First-principles data

We ran CCSD(T) embedded in RPA+ on Co hopping between interstitial positions in 4H-CSi (q=0, unpaired electrons: 1) (remark: this method missed its lab check) and found that its E$_{mig}$ (within the (0 0 1) plane) is 2.19 eV. When Mo migration by the interstitial mechanism in AlN (wurtzite, charge +2, unpaired electrons: 2) is calculated with r²SCAN (remark: this method missed its lab check), the E$_{mig}$ (within the (0 0 1) plane) is 2.25 eV. When Hf hopping between interstitial positions in tetragonal OSn (q=+2) is calculated with r²SCAN (remark: r2SCAN's barrier changed by +0.37 eV from the smaller supercell to the larger, so it may not be converged in the cell's size; In r2SCAN a form with the displaced host atom further from the guest, or the host further rearranged, lies up to 0.5 eV below the lowest compact form), the E$_{mig}$ within the (0 0 1) plane is 2.23 eV. When Ge hopping between interstitial positions in zinc blende AsB (q=0) is calculated with HSE06, the barrier to long-range migration in three dimensions is 2.03 eV. We ran r²SCAN on Ta migration by the interstitial mechanism in InGaAs2 in P-4m2 (ordered zinc-blende, charge +2, unpaired electrons: 1) (remark: The search reached its limit of time before it had tried every likely hop, so a lower path is likelier than usual) and found that its E$_{mig}$ within the (0 0 1) plane is 1.14 eV and its E$_{m}$ (3D, upper bound) is 1.23 eV. We ran r²SCAN on K migration by the vacancy mechanism in K2S (antifluorite, charge -1) (remark: not checked against measurements) and found that its E$_{m}$ (shortest jump, 3.70 Å) is 0.30 eV. When Si hopping between interstitial positions in zinc blende SZn (q=0) is calculated with r²SCAN (remark: At the highest saddle the closed shell isn't the lowest electronic state), the barrier to long-range migration in three dimensions is 0.75 eV. We ran r2SCAN on a learned potential's paths on Hg migration by the vacancy mechanism in EuHg3 in P63/mmc (path: the easiest) and found that its activation barrier for hopping is 0.31 eV. When S hopping between interstitial positions in wurtzite OZn (q=0) is calculated with HSE06, the barrier to long-range migration in three dimensions is 0.82 eV. We ran RPA+ on r2SCAN's orbitals on K hopping between interstitial positions in ordered zinc blende Si$_{0.5}$Ge$_{0.5}$ (q=+1) and found that its E$_{mig}$ for diffusion in three dimensions is 1.51 eV. We ran HSE06 on Cu hopping between interstitial positions in β-Ga$_{2}$O$_{3}$ (q=+1) (remark: this method missed its lab check) and found that its diffusion barrier along [0 1 0] is 0.16 eV. We ran HSE06 on diffusion of the $\mathrm{C_{O}}$-$\mathrm{v_{O}}$ complex in wurtzite BeO (q=0) and found that its E$_{mig}$ within the (0 0 1) plane is 2.96 eV and its energy of the highest-lying transition state in which the impurity atom moves is 1.44 eV. We ran HSE06 on Mg hopping between interstitial positions in zinc blende GaSb (q=+2) and found that its barrier to long-range migration in three dimensions is 0.67 eV. When Au hopping between interstitial positions in β-N$_{4}$Si$_{3}$ (q=-1) is calculated with HSE06, the migration energy barrier along the [0 0 1] direction is 0.16 eV. We ran r2SCAN on a learned potential's paths on migration of the Co vacancy in BCo$_{2}$ in I4/mcm, no. 140 (path: the easiest) and found that its activation barrier for hopping is 1.55 eV. When diffusion of the $\mathrm{In_{Co}}$-$\mathrm{v_{Co}}$ complex in hcp Co is calculated with r²SCAN (remark: In r2SCAN this host's supercell distorts by itself, as its close-packed layers shift by about 0.02 Å into pairs, which gains about 0.3 eV), the barrier to long-range migration in three dimensions is 1.07 eV and the diffusion activation energy Q is 2.38 eV. We ran r2SCAN on a learned potential's paths on migration of the Ag vacancy in Ag$_{2}$CdS$_{2}$Se$_{2}$Si in C2, no. 5 (ion charge: 1, path: the easiest) and found that its activation barrier for hopping is 0.40 eV. When F hopping between interstitial positions in orthorhombic N$_{2}$OSi$_{2}$ (q=-1) is calculated with CCSD(T) embedded in RPA+ (remark: this method missed its lab check), the diffusion barrier along [0 0 1] is 1.01 eV. We ran r²SCAN on Ag hopping between interstitial positions in monoclinic O$_{2}$Zr (q=+2, unpaired electrons: 1) and found that its barrier to long-range migration in three dimensions is 2.67 eV. When Sb hopping between interstitial positions in Sb$_{4}$Te$_{3}$ in R-3m, no. 166 (path: the easiest) is calculated with r2SCAN+rVV10 on a learned potential's paths, the activation barrier for hopping is 0.50 eV. We ran r²SCAN on diffusion of the $\mathrm{Ag_{Zr}}$-$\mathrm{v_{Zr}}$ complex in rock salt NZr and found that its barrier to long-range migration in three dimensions is 3.32 eV and its energy of the highest-lying transition state in which the impurity atom moves is 0.44 eV. We ran HSE06 on a learned potential's paths on migration of the Cd vacancy in cubic CdS in F-43m, no. 216 (ion charge: 2, path: the easiest) and found that its activation barrier for hopping is 0.92 eV. We ran r²SCAN on Zr hopping between interstitial positions in rutile O$_{2}$Ti (q=+4) (remark: In r2SCAN a form with the displaced host atom further from the guest, or the host further rearranged, lies up to 0.5 eV below the lowest compact form) and found that its migration energy barrier along the [0 0 1] direction is 1.41 eV and its E$_{m}$ (3D, upper bound) is 1.54 eV.